DFT results

| Compound | Space group | Functional | Remark | Result |
|---|---|---|---|---|
| Au1 Bi2 Pt1 | P3̄m1 | PBEsol | - | computed energy gap 0.00 eV |
| LuAuGe | P63mc | r2SCAN+SOC | The undoped crystal's own electrons and holes change the coefficient by 10 μV/K or more up to 10²⁰ per cm³ at 300 K, up to 10²⁰ at 600 K and up to 10²⁰ at 900 K, and the second set's often at heavier doping and lower temperature too. Those values, of which some even have their sign reversed, hang on the overlap, and on giving electrons and holes the same relaxation time. r2SCAN can close a real gap | intrinsic Seebeck coefficient along the a axis at 300 K -43 μV K⁻¹; intrinsic Seebeck coefficient along the a axis at 600 K -45 μV K⁻¹; intrinsic Seebeck coefficient along the a axis at 900 K -36 μV K⁻¹; thermopower S (undoped, c direction, 300 K) -55 μV K⁻¹; thermopower S (undoped, c direction, 600 K) -71 μV K⁻¹; thermopower S (undoped, c direction, 900 K) -64 μV K⁻¹ |
| Hf3V4P4 | Immm | r²SCAN | - | principal EFG component V_zz at the V site 2.05 ×10²¹ V/m²; quadrupole asymmetry parameter for vanadium 0.55; size of the V NMR quadrupolar coupling C_Q 2.58 MHz; highest zero-field quadrupole resonance frequency of the V nuclei 0.535 MHz |
| amorphous Si58Ca16Ti15Al11 oxide | - | r2SCAN+rVV10 | a learned potential made the glass; this method failed its lab check; its conductivities tend to be low | Allen–Feldman thermal conductivity κ_AF at T = 600 K 1.05 W/(m·K) |